{"formula": "Ra2CuScO4", "sg": "P4/mmm, tetragonal", "xc": "r2SCAN meta-GGA", "unit-cell volume (8 atoms) [Å³]": 141.0}
{"formula": "Ni3Ag3GaBi", "sg": "Pmm2, orthorhombic", "xc": "PET-OMat-S (machine-learned potential)", "unit-cell volume [Å³]": 136.4, "number of atoms in the cell": 8, "volume per atom [Å³]": 17.05}